DFT results

According to r²SCAN, Zr$_3$NbZn$_2$ (P4/mmm, No. 123) has an electric field gradient V$_{zz}$ at Nb of 6.11 ×10²¹ V/m², an EFG asymmetry parameter η at the Nb site of 0.00, a Nb quadrupolar coupling magnitude of 47.3 MHz, a highest ν$_{NQR}$(Nb) of 7.88 MHz, an electric field gradient V$_{zz}$ at Zn of -0.84 ×10²¹ V/m² and an EFG asymmetry parameter η at the Zn site of 0.00.

According to r2SCAN+U, Rb$_2$KCrOF$_5$ (Fmm2, No. 42) has a N$_V$ (300 K) of 4.9e+20 cm^-3, an energy offset ΔE to the next same-spin valence band of 1.26 eV and a separation of the valence-band edges of the two spin channels of 1.81 eV.

At the r²SCAN level, RbCsCd2As2 (P-3m1) (on the lattice of RbCsZn2As2) shows a mean distance to the closest neighbouring atom of 2.876 Å and a ⟨d⟩ from the Cd site to its 3 NNs of 2.448 Å.

According to HSE06, a substitutional fluorine impurity at the oxygen site in MgSb$_2$O$_4$ (P4$_2$/mbc, No. 135) (Wyckoff site 8h, x = 0.13, y = 0.4, z = 0) has an ε(0/+1) − E$_v$ of 3.09 eV, an E$_c$ − ε(0/+1) of 0.33 eV, an ε(-1/0) − E$_v$ of 3.34 eV and an E$_c$ − ε(-1/0) of 0.08 eV.

At the PBEsol level, RuVCoGa (F$\bar{4}$3m, No. 216) shows a heat of formation of -0.3 eV per atom.

According to r2SCAN+U, Gd$_2$W$_2$O$_7$ (I4$_1$/a, No. 88) has an elastic stiffness constant C$_{11}$ of 307 GPa, an elastic stiffness constant C$_{12}$ of 152 GPa, an elastic stiffness constant C$_{13}$ of 142 GPa, an elastic stiffness constant C$_{33}$ of 307 GPa, an elastic stiffness constant C$_{44}$ of 80.8 GPa and an elastic stiffness constant C$_{66}$ of 94.7 GPa.

At the HSE06 level, a neutral H interstitial in Na3POS3 (Cmc21) (32-atom cell) shows a calculated largest E$_g$ near the Fermi energy of 1.786 eV, a calculated HOMO-LUMO gap of 1.420 eV, a net spin magnetic moment per cell of 1 μB and a max. atomic spin moment m$_s$ of 0.126 μB.

According to PBEsol, Y$_2$PtN$_2$ (I4/mmm, No. 139) (remark: doubtful) has a polarization-averaged intraband plasma energy of 1.948 eV, a basal-plane Drude plasma energy ħω_p of 1.922 eV, an intraband plasma energy for polarisation parallel to the c axis of 2.000 eV, a (ρλ)_avg over directions of 52.77 10⁻¹⁶ Ω m² and a ρ$_0$ × λ (∥ c) of 55.46 10⁻¹⁶ Ω m².